Ga₃Pb (Pm3̄m, #221) / DFT (PBE) / volume of the unit cell (4 atoms) 91.25 Å³
monoclinic AlNbO4 (C2/m) / DFT (r2SCAN) / unit cell volume (24 atoms) 283.4 Å³
GaBP₂ (P3m1, #156) / DFT (r2SCAN) / cell volume 126.4 Å³ / number of formula units Z 2
BeHg₇SSe₇ (P3m1, #156) / DFT (r2SCAN) / volume of the unit cell 440.9 Å³ / number of atoms in the cell 16
Sr₂HfTiO₆ (P4/mmm, #123) / PET-MAD-S 1.6 (machine-learned potential) / unit cell volume 129.3 Å³ / number of formula units Z 1
ScCuSTe (Pmm2) / DFT (r2SCAN) / unit-cell volume 86.91 Å³ / number of formula units Z 1 / volume per atom 21.73 Å³
SrCaSe4 (P4/nbm) / revTPSS / cell volume 312.5 Å³ / number of formula units Z 2
Au2GeO2 (C2/c) / MACE-MPA-0 (machine-learned potential) / unit-cell volume 327.7 Å³ / number of atoms in the cell 20
Al₇NP₆ (I4̄m2, #119) / DFT (r2SCAN) / volume of the unit cell 521.8 Å³ / number of formula units Z 2 / volume per atom 18.64 Å³
LiMnIrO₄ (Imma, #74) / PBE+U / conventional cell volume (28 atoms) 319.8 Å³ / volume per atom 11.42 Å³
mercury(I) chloride (Cmcm, #63) / r²SCAN+rVV10 / unit cell volume (16 atoms) 422.2 Å³
FeCo₁₅Ni₄ (P4/mmm, #123) / DFT (r2SCAN) / volume of the conventional unit cell (Z = 1) 215.6 Å³